Cu2SiTe4 (No. 121)
functional: r2SCAN+rVV10
volume per atom: 27.0 Å3/atom

Cu3Sn3S8 (R-3m)
functional: r2SCAN meta-GGA
electronic density of states at the Fermi level N(E_F): 0.25 per eV per atom

Y2Ta4Al3C3 (No. 15)
functional: r2SCAN meta-GGA
average atomic basin volume of yttrium from Bader analysis: 14.8 Å3
average atomic basin volume of tantalum from Bader analysis: 15.6 Å3
average atomic basin volume of aluminum from Bader analysis: 20.5 Å3
average atomic basin volume of carbon from Bader analysis: 12.7 Å3

ordered Cd0.75Zn0.25S (No. 215)
functional: HSE06 hybrid DFT
calculated E_g: 2.35 eV

MgIn7 (Fm-3m), neutral Mg interstitial, 32-atom cell, Mg-rich
functional: HSE06 hybrid DFT
remark: doubtful: it includes the strain energy of another functional's geometry
defect formation enthalpy ΔH_f: 0.91 eV

La2Ir3Al9 (No. 63)
functional: r2SCAN meta-GGA
electric field gradient V_zz at La: -1.97 ×10²¹ V/m²
La quadrupolar asymmetry parameter η_Q: 0.66
La NQCC (absolute value): 9.79 MHz
highest nuclear quadrupole resonance frequency of lanthanum: 2.00 MHz

NiPd2O2(SeO4) (No. 15)
functional: r2SCAN+U
electron mass parallel to the b-axis: 1.7 m0
m_e* (7° from [001]): 2.2 m0
electron effective mass at 7° from the normal to the bc plane: 9.9 m0

P42/mnm ZnSb2O6(100) on P41212 TeO2(101)
functional: r2SCAN+rVV10 with HSE06 band edges
VBM of ZnSb2O6 relative to TeO2: -1.82 eV
CBM of ZnSb2O6 relative to TeO2: -3.14 eV

Cs2Cu2TiSe4 (P42/mcm)
functional: HSE06 hybrid DFT
calculated E_g: 2.23 eV

Cd(BH4)2 (No. 102), p-type transport
functional: HSE06 with spin–orbit coupling
peak thermoelectric power factor per relaxation time at 300 K: 24 ×10¹⁰ W/(m K² s)
peak thermoelectric power factor per relaxation time at 600 K: 50 ×10¹⁰ W/(m K² s)
peak thermoelectric power factor per relaxation time at 900 K: 56 ×10¹⁰ W/(m K² s)

B2O3 (No. 19)
functional: r2SCAN meta-GGA
effective electron mass in the c direction: 0.69 m0
electron effective mass along a: 0.87 m0
electron mass parallel to the b-axis: 1.3 m0

Ta2Nb4SbS7 (No. 6)
functional: r2SCAN meta-GGA
B_0: 79 GPa

BaRh6Si4 (No. 187)
functional: PET-MAD-S 1.6 (machine-learned potential)
lowest zone-center optical phonon frequency (negative if imaginary): 100.6 1/cm

L21 NbCo2Al, -0.5% axial strain in the [001] direction
functional: PBEsol+DMFT
max. long-lived d moment (PM state): 0.548 μB
maximum instantaneous local moment of a d shell: 1.706 μB
quasiparticle mass enhancement: 2.001

KSb5S8 (No. 7)
functional: revPBE
remark: it relaxed far from the starting structure
formation energy per atom: -0.38 eV atom⁻¹

LiCl·H2O (No. 63)
functional: r2SCAN meta-GGA
m_h* (∥ b): 1.2 m0
m_h* (∥ c): 3.8 m0
hole effective mass along a: 10 m0